Simulation summary

When SrSO3 (space group P21/m) is calculated with SevenNet-l3i5 (machine-learned potential), the volume of the conventional unit cell (Z = 2) is 148.7 Å³. When Lu6IO12 (space group R-3) is calculated with r2SCAN, the volume of the unit cell (hexagonal axes, Z = 3) is 743.3 Å³ and the volume per atom is 13.04 Å³. When Ti2ZrBa3O9 (space group P4/mmm) is calculated with rigid-ion Morse (force field), the unit cell volume (Z = 1) is 203.0 Å³. When Al3PdBa (space group Cmcm) is calculated with r2SCAN, the unit cell volume (Z = 4) is 446.4 Å³ and the volume per atom is 22.32 Å³.